Computed values

We ran r2SCAN+rVV10 shifted to the HSE06 gap on LiSn2IBr4 (C2/m) and found that its n(589 nm) at 30° from c is 2.43, its refractive index n_b at 589 nm is 2.75 and its 589 nm refractive index along an indicatrix axis inclined at 56° to a is 2.88.

We ran a search for hops corrected in HSE06 (with a learned potential, which alone relaxed some or all structures) on the barium zirconium oxide Ba3Zr2O7 (No. 139) (ion: O, by: vacancy, directions: 1) (remark: here with no correction for the supercell's size) and found that its V_O hopping barrier E_mig for the easiest percolating pathway at the HSE06 level is 0.68 eV.

We ran r2SCAN+SOC on the beryllium zinc cadmium telluride BeZn2CdTe4 (No. 111) and found that its computed energy band gap is 1.63 eV.

When the (001) face of ordered Mg0.5Cd0.5GeP2 (No. 82) (a half-occupied layer of P termination above MgGe, from the bulk band edges) is calculated with DFT (r2SCAN), the E_vac − E_VBM is 5.61 eV.

When Ca2SeF2 (No. 139) is calculated with DFT (r2SCAN), the lowest optical-branch frequency at the BZ center (negative for an imaginary mode) is 96.07 cm^-1, the directionally averaged lattice thermal conductivity κ_L at 300 K is 5.964 W/m·K, the 300 K lattice thermal conductivity (LTC) transverse to the c axis is 7.124 W/m·K, the lattice thermal conductivity in the c direction at 300 K is 3.643 W/m·K and the mean phonon thermal conductivity κ_ph at 300 K, excluding phonon-isotope scattering is 6.063 W/m·K.

We ran r2SCAN shifted to the HSE06 gap on the sodium titanium oxide Na4Ti5O12 (No. 12) and found that its energy at which direct absorption first reaches 1 per micrometre is 4.67 eV, its computed offset of the absorption onset above the band gap is 0.10 eV, its energy at which direct absorption first reaches 10 per micrometre is 4.90 eV, its absorption coefficient at 589 nm from direct transitions is 0.00 per μm and its ideal solar conversion efficiency of a 0.5 micron thick PV cell without phonon-assisted absorption is 0.0 %.

When Y4Ir3Au (P4/mmm) is calculated with DFT-PBEsol, the average volume per atom is 20.1 A^3/atom.

We ran r2SCAN+U on PbCu4(AsO4)3 (No. 2) and found that its computed energy band gap is 0.72 eV.